Simulation summary

We ran HSE06 on Li₆Hf₂O₇ in C2/c and found that its theoretical direct gap Eg^dir is 5.94 eV, its theoretical band-gap energy (incl. SOC) is 5.92 eV and its theoretical lowest direct bandgap including spin-orbit interaction is 5.92 eV.
When Cs₂Sn(NH₂)₆ in P-3 is calculated with r²SCAN+rVV10, the vibrational free energy at 50 K is 199 meV atom⁻¹, the vibrational free energy at 100 K is 197 meV atom⁻¹, the vibrational free energy at 200 K is 189 meV atom⁻¹, the vibrational free energy at 298 K is 175 meV atom⁻¹, the vibrational free energy at 600 K is 108 meV atom⁻¹ and the vibrational free energy at 1000 K is -23 meV atom⁻¹.
When MnRh5Al4 in P4/mmm is calculated with r2SCAN, the modulus of elasticity in shear is 115 GPa, the Young's modulus is 290 GPa, the Poisson's ratio σ is 0.26, the theoretical density is 8.40 g/cm^3, the B is 205 GPa and the universal anisotropy factor AU is 0.01.
We ran r²SCAN+rVV10 shifted to the HSE06 gap on K3LaY2Te6 in C2/m and found that its refractive index along c* at a wavelength of 589 nm is 2.55, its refractive index nb at 589 nm is 2.82 and its refractive index along the a axis at 589 nm is 2.82.
We ran MS2 on Sc₂Rh₄Ni₂BC in P4/mmm (1 + 1 superlattice) (remark: doubtful: it includes the strain energy of another functional's geometry) and found that its ΔHf is -0.5 eV per atom.
When HfTi₄Rh in C2/m is calculated with r2SCAN, the net spin moment is 0.0 μB per atom.
We ran PBEsol+DMFT on the (110) surface of Pd2Ni in Immm (10.8 Å film) and found that its largest screened d-shell local moment in the paramagnetic phase is 0.904 μB and its largest instantaneous d-electron local moment is 1.055 μB.
We ran HSE06 on the (11-20) facet of FrYO₂ in P6₃/mmc (8.9 Å film) and found that its surface ionization potential is 3.3 eV.
We ran HSE06 on a Te-on-K antisite defect (Te_K) in potassium tellurate(IV) in P-3 (site 1b at 0 0 0.5) and found that its (2-/3-) triple acceptor level above the valence band is 4.17 eV and its (2-/3-) triple acceptor level below the conduction band is 0.59 eV.
When Gd₃Pd₆Sb₅ in Pmmn is calculated with r2SCAN, the Gd 5d orbital occupancy per atom is 2.1, the centre of gravity of the occupied Gd 5d states with respect to the Fermi energy is -2.59 eV, the Gd 4f orbital occupancy per atom is 7.1, the centre of gravity of the occupied Gd 4f states with respect to the Fermi energy is -5.85 eV, the Pd 4d orbital occupancy per atom is 9.4 and the centre of gravity of the occupied Pd 4d states with respect to the Fermi energy is -3.31 eV.
We ran r2SCAN on Pd5CdP in P4/mmm and found that its imaginary dielectric function ε2 (interband only) at 3 eV is 11 and its imaginary dielectric function ε2 (interband only) at 5 eV is 4.2.
When V₂MoZn in P4/mmm is calculated with r2SCAN, the stiffness matrix element C11 is 321 GPa, the stiffness matrix element C12 is 110 GPa, the stiffness matrix element C13 is 101 GPa, the stiffness matrix element C33 is 210 GPa, the stiffness matrix element C44 is 90.9 GPa and the stiffness matrix element C66 is 100 GPa.